Simulation summary

## NbFe2Co8 in C2/m, +5.4% shear strain between [010] and [100]
r2SCAN results
density of states within about 0.4 eV of the Fermi energy: 0.849 states/eV per atom
spin polarization near EF: -48.92 %
maximum atom-resolved spin moment: 2.791 μ_B

## ordered AuIn₀.₅Al₁.₅ in #115
r2SCAN results
ħω_p: 7.35 eV
RMS Fermi velocity: 11.9 ×10⁵ m/s
ρ0λ product: 11.4 ×10⁻¹⁶ Ω m²
minimum plasma frequency: 7.00 eV
largest principal plasma frequency: 7.52 eV
figure of merit ρλ along the optimal transport axis: 10.9 ×10⁻¹⁶ Ω m²